When P on N's site next to Sc on Ga's site in wurtzite GaN in P63mc is calculated with r²SCAN, the binding energy (positive if they attract) (P_N(+1) + Sc_Ga(0) → P_N–Sc_Ga(+1)) is -0.24 eV and the binding energy (positive if they attract) (P_N(0) + Sc_Ga(0) → P_N–Sc_Ga(0)) is -0.27 eV. When Mg(Hf)-Vac(O) in ordered Hf₀.₅Zr₀.₅O₂ in Pc (ordered alloy phase) is calculated with HSE (remark: the host may rearrange around Mg_Hf–v_O(+2); a lower state of Mg_Hf–v_O(+2) may be missing; the host may rearrange around Mg_Hf(+1); a lower state of Mg_Hf(+1) may be missing), the binding energy (positive if they attract) (Fermi level at the host's own trapped hole's level) is 0.98 eV. When W(Hf)-Vac(O) in monoclinic HfO₂ is calculated with r²SCAN (remark: some electrons of W_Hf–v_O(-3) may be the host's own), the binding energy (positive if they attract) (W_Hf(-1) + v_O(-2) → W_Hf–v_O(-3)) is 2.32 eV. When a vacancy of C next to a vacancy of C in 4H-SiC in P63mc is calculated with HSE, the binding energy (positive if they attract) (v_C(-1) + v_C(-1) → v_C–v_C(-2)) is 1.93 eV.